{"formula": "C18H32N8O6PtS4", "sg": "#2", "xc": "r²SCAN+rVV10", "electron occupation of the 2p subshell per carbon atom": 2.5, "normalized first moment of the occupied C 2p projected density of states about the VBM [eV]": -5.88, "electron occupation of the 2p subshell per oxygen atom": 4.6, "normalized first moment of the occupied O 2p projected density of states about the VBM [eV]": -3.83, "electron occupation of the 3p subshell per sulfur atom": 4.3, "normalized first moment of the occupied S 3p projected density of states about the VBM [eV]": -2.60}
{"formula": "MoSe3SBr", "sg": "#2", "xc": "r²SCAN+rVV10", "mh* at 10° from [1−1−1] [m0]": 1.3, "mh* at 19° from [1−11] [m0]": 1.6, "mh* at 21° from [111] [m0]": 3.5}
{"formula": "C13H16O2", "sg": "#5", "xc": "r²SCAN+rVV10", "electron occupation of the 2p subshell per carbon atom": 2.9, "normalized first moment of the occupied C 2p projected density of states about the VBM [eV]": -4.51, "electron occupation of the 1s subshell per hydrogen atom": 0.7, "normalized first moment of the occupied H 1s projected density of states about the VBM [eV]": -5.07, "electron occupation of the 2p subshell per oxygen atom": 4.7, "normalized first moment of the occupied O 2p projected density of states about the VBM [eV]": -3.49}
{"formula": "α-germanium(II) telluride", "xc": "HSEsol", "calculated band-gap energy [eV]": 0.64, "experimental value": "optical gap = 0.8 eV (crystalline, approximate absorption edge, probably Burstein-shifted above the true gap)"}
{"formula": "MgHfNb7C6As4", "sg": "#6", "xc": "r2SCAN", "net magnetization [μB per atom]": 0.00}
{"formula": "ordered Ga0.5Al0.5SiAs", "sg": "#156", "xc": "r2SCAN", "cell volume per atom [Å³ per atom]": 21.9}
{"formula": "MgV2Pd9", "sg": "P4/mmm", "xc": "r2SCAN", "modulus of rigidity [GPa]": 66.3, "tensile modulus [GPa]": 176, "negative ratio of transverse to axial strain": 0.33, "density [g/cm3]": 10.2, "incompressibility K [GPa]": 168, "universal elastic anisotropy index": 1.3}
{"formula": "AgGaAl4", "sg": "#13", "xc": "r2SCAN", "zz component of the Ag electric-field-gradient tensor in its principal axis system [×10²¹ V/m²]": 2.42, "asymmetry parameter of the electric field gradient at Ag": 0.62, "zz component of the Ga electric-field-gradient tensor in its principal axis system [×10²¹ V/m²]": 0.75, "asymmetry parameter of the electric field gradient at Ga": 0.93, "Ga quadrupolar coupling magnitude [MHz]": 3.08, "highest Ga NQR frequency [MHz]": 1.75}